First-principles data

Calculations on Li₈Ag [I4/mmm] with r2SCAN yield a magnetic moment per formula unit of 0.00 μB.
Calculations on Cs₄HgCdSn₂ [P-1] with r2SCAN+rVV10 yield a magnetic moment per formula unit of 0.00 μB.